First-principles data

formula  space group  system  theory  result
SnRbCl2I  P2_1/m  -  HSE12  calculated minimum vertical band gap 2.885 eV
Hg2ZnCdSTe3  Amm2  biaxial ε_∥ = -0.8%, (001) plane  hybrid DFT (HSE06)  calculated minimum vertical band gap 0.656 eV; strain energy E_s 0.677 meV atom⁻¹; average in-plane normal stress (+ tensile, − compressive) -0.406 GPa
AuK3C4N4  R3c  -  r2SCAN+D3(BJ)-ATM  calculated minimum vertical band gap 4.749 eV
TiSHCl  R3m  biaxial ε_∥ = -1.6%, (0001) plane  TM  calculated minimum vertical band gap 1.707 eV
GaIn2Cd3P3Se3  Cm  at p = 1 GPa  hybrid DFT (HSE06)  calculated minimum vertical band gap 1.494 eV
ZrSr6O8  Fm-3m  -  SCAN+rVV10  calculated minimum vertical band gap 4.216 eV
MgS2  Pnnm  -  DFT (r2SCAN)  calculated minimum vertical band gap 2.356 eV
ZrBi2BaO6  R-3  at p = 3 GPa  hybrid DFT (HSE06)  calculated minimum vertical band gap 3.946 eV
ZnPb4SeTe4  R3m  -  TASK  calculated minimum vertical band gap 1.489 eV
MgCdZn3S5  R3m  -  vdW-DF-cx  calculated minimum vertical band gap 1.620 eV
Mg2STe  R3m  +1.5% [1-100]/[0001] shear strain  HISS+SOC  calculated minimum vertical band gap 2.372 eV
Cu2InAlTe4  I-42m  -  HISS+SOC  calculated minimum vertical band gap 1.237 eV